Calculated properties

We ran MS-B86bl on Mn [R-3m] and found that its average DOS within approximately ±0.2 eV of the Fermi level is 1.293 states/eV per atom and its mean carrier speed at the Fermi energy is 2.946 10⁵ m/s.
When Ga2AlAsSb2 [P3m1] is calculated with DFT (LDA), the average DOS within approximately ±0.2 eV of the Fermi level is 0.038 states/eV per atom.
We ran WC on Mo₂NiCo [P4/mmm] (at the lattice parameters of Mo₂RhCo) and found that its average DOS within approximately ±0.2 eV of the Fermi level is 0.885 states/eV per atom, its spin polarization ratio near the Fermi energy is 19.26 % and its maximum local spin moment is 0.568 μB.
When CoWF6 [R-3] is calculated with DFT-PBEsol, the average DOS within approximately ±0.2 eV of the Fermi level is 0.735 states/eV per atom, the spin polarization ratio near the Fermi energy is -100 %, the G_VRH is 18.78 GPa, the VRH Young's modulus is 41.44 GPa, the elastic constant C11 is 36.77 GPa and the elastic constant C12 is -8.52 GPa.
When a (110) film of CaZnIn4 (about 13 Å thick (on the ordered crystal's own axes), with Sr for the outermost Ca) is calculated with DFT (LDA) (remark: doubtful), the average DOS within approximately ±0.2 eV of the Fermi level is 0.387 states/eV per atom.
We ran optB88-vdW on B2 VRu (ε = +4.5% along [111], all other strain components zero) and found that its average DOS within approximately ±0.2 eV of the Fermi level is 1.900 states/eV per atom, its mean carrier speed at the Fermi energy is 2.700 10⁵ m/s, its strain energy is 29.64 meV atom⁻¹ and its σ (uniaxial, tension positive) is 13.80 GPa.
We ran BEEF-vdW on Sc3Au2Hg [P4/mmm] and found that its average DOS within approximately ±0.2 eV of the Fermi level is 0.870 states/eV per atom.
When Zr₂ZnIn [I4/mmm] is calculated with BEEF-vdW, the average DOS within approximately ±0.2 eV of the Fermi level is 0.801 states/eV per atom and the mean carrier speed at the Fermi energy is 4.031 10⁵ m/s.